Simulation summary

Rb<sub>2</sub>NiPdF<sub>6</sub> in #139
functional: r²SCAN+U
cell volume: 586.0 Å³
number of atoms in the cell: 40
volume per atom: 14.65 Å³

Sr4PdCd3 in P4/mmm
functional: r²SCAN+rVV10
cell volume (Z = 1): 240.6 Å³

Ti2TaC in P63/mmc
functional: DFT (PBEsol)
cell volume: 111.4 Å³
number of atoms in the cell: 8

ordered Hg<sub>0.5</sub>Zn<sub>0.5</sub>O in #156
functional: DFT (PBE)
cell volume: 180.2 Å³
number of atoms in the cell: 12

TmMn<sub>12</sub>Fe in #226
functional: DFT (PBE)
cell volume (112 atoms): 1361 Å³

TiNbRu<sub>3</sub>Al in #38
functional: DFT (PBEsol)
cell volume (12 atoms): 171.5 Å³
volume per atom: 14.29 Å³

Pd<sub>6</sub>Cu<sub>2</sub>AgZn<sub>3</sub> in #2
functional: PET-MAD-S 1.6 (machine-learned potential)
cell volume: 170.4 Å³
number of atoms in the cell: 12
volume per atom: 14.20 Å³

KRb5Br6 (potassium rubidium bromide) in Cm
functional: r²SCAN+D4
cell volume (24 atoms): 962.2 Å³

Pd6CuSb in Fm-3m
functional: DFT (r2SCAN)
cell volume: 486.7 Å³
number of formula units Z: 4
volume per atom: 15.21 Å³

D022 MoNi3 in I4/mmm
functional: SevenNet-0 (machine-learned potential)
cell volume: 95.12 Å³
number of atoms in the cell: 8

Ti6PdAs2 in P-62m
functional: DFT (r2SCAN)
cell volume: 145.9 Å³
number of atoms in the cell: 9

LiRuO<sub>3</sub> in #148
functional: DFT (PBEsol)
cell volume (hexagonal axes, 30 atoms): 314.8 Å³
volume per atom: 10.49 Å³

HfPtPdCu in #119
functional: AM05
cell volume: 119.8 Å³
number of formula units Z: 2
volume per atom: 14.98 Å³

Sr<sub>3</sub>RuO<sub>6</sub> in #14
functional: DFT (r2SCAN)
cell volume: 291.0 Å³
number of formula units Z: 2

TiVO<sub>4</sub> in #7
functional: r²SCAN+U
cell volume: 120.8 Å³
number of atoms in the cell: 12

Ca<sub>2</sub>Bi<sub>2</sub>Te<sub>5</sub> in #164
functional: r²SCAN+rVV10
cell volume: 316.4 Å³
number of atoms in the cell: 9